| Crystal | Symmetry | System | Functional | Remark | Result | expt. |
|---|---|---|---|---|---|---|
| CoSi(111)/SmSI(0001) | - | - | r²SCAN+rVV10 | - | minimum distance across the interface d_min 2.64 Å; interface dipole Δ 1.14 eV | - |
| CsRbAlInO4 | #10 | - | r²SCAN+D3(BJ) | - | lowest Γ-point phonon frequency excluding acoustic modes (imaginary reported as negative) -63.97 1/cm; mean high-frequency relative permittivity 3.786; mean long-wavelength refractive index 1.946 | - |
| MgMn3CrO8 | #12 | - | r²SCAN+U | - | minimum Mn–O interatomic distance 1.88 Å; minimum Cr–O interatomic distance 2.01 Å; minimum Mg–O interatomic distance 2.08 Å | - |
| Ba8Ge2P | #12 | - | r²SCAN | - | ρλ along the worst axis 155 ×10⁻¹⁶ Ω m²; spin polarization P of the electric current 14 % | - |
| Ga2HfCl4F2 | C2/m | - | r²SCAN+rVV10 shifted to the HSE06 gap | - | E_onset (direct absorption, α = 1/μm) 4.44 eV; calculated offset of the absorption onset above the band gap 0.19 eV; E_onset (direct absorption, α = 10/μm) 4.49 eV; 589 nm absorption coefficient due to k-conserving transitions 0.00 per μm; ideal solar cell efficiency for a 0.5 μm thick absorber with direct absorption only 0.0 % | - |
| Li5CuSe3 | #15 | - | r²SCAN | - | energy above hull (E_hull) 24 meV atom⁻¹; cohesive energy 3.35 eV per atom; ρ_calc 3.57 g/cm3 | - |
| Ag3Cr2O8 | #64 | - | r²SCAN | - | Ag-4d N(E_F) per eV per Ag atom 0.58; Cr-3d N(E_F) per eV per Cr atom 0.082; O-2p N(E_F) per eV per O atom 0.21 | - |
| β-Ga2O3/β-AlGa0.75In0.25O3 interface on a (010) β-Ga2O3 substrate | - | - | a dielectric-dependent hybrid with spin–orbit coupling | this method failed a lab check: barrier for holes | valence-band edge of β-Ga2O3 above that of β-AlGa0.75In0.25O3 0.069 eV | - |
| Bi2In3O8 | #12 | - | r²SCAN | - | E_form -1.5 eV per atom | - |
| tetraboron carbide (B4C) | #8 | temperature: 300 | Boltzmann equation in PET-OMAD, on a structure that the potential relaxed and DFT didn't | - | average κ_L at 300 K (MLIP, BTE) 103.46 W/m-K; lattice thermal conductivity (LTC) along the highest-LTC direction, MLFF-based BTE, 300 K 109.10 W/m-K; lowest principal lattice thermal conductivity (LTC) at 300 K from a phonon BTE calculation with a machine learning potential (MLP) 98.71 W/m-K; κ_L,max/κ_L,min at 300 K (MLIP, BTE) 1.11; isotopically pure mean κ_L at 300 K (MLIP, BTE) 116.98 W/m-K; mean relative phonon linewidth at 300 K (BTE, machine-learning potential) 0.23 % | B4C (rhombohedral, R-3m): thermal conductivity 28 W/(m K) (ceramic, 293 K) |
| CdI2/PtTeSe heterobilayer | - | - | r²SCAN+rVV10 | - | interlayer binding energy per unit area 11.5 meV/Å²; d_int 3.63 Å; interface dipole Δ -0.161 eV | - |
| Ru2Ir3 | #15 | - | r²SCAN | - | rigidity modulus 162 GPa; elastic modulus 423 GPa | - |